Computed values

| formula | space group | functional | remark | result |
|---|---|---|---|---|
| Ca3Ag | Pnma | r2SCAN | - | unit cell volume (16 atoms) 550.1 Å³ |
| Pb2BiVO6 | P4/mmm | PET-OMat-S (machine-learned potential) | not the ground state | unit cell volume (Z = 1) 147.5 Å³ |
| LaScY2O6 | R3 | PBE | - | unit cell volume (hexagonal axes, 30 atoms) 441.3 Å³ |
| CaYAsS | R3m | PBEsol | - | unit cell volume (hexagonal axes, 12 atoms) 280.3 Å³ |